First-principles data

WC-type tantalum nitride
functional: optB86b-vdW
cell volume V (Z = 1): 21.65 Å³

Nb3V3Al2 (space group I4mm)
functional: HSE03
cell volume V: 249.2 Å³
number of formula units Z: 2

SrZnCu2As2 (space group P-3m1)
functional: r2SCAN+SOC
cell volume V: 109.7 Å³
number of atoms in the cell: 6

K2CuCoH6 (space group P-3m1)
functional: DFT-r2SCAN
cell volume (10 atoms): 125.5 Å³
volume per atom: 12.55 Å³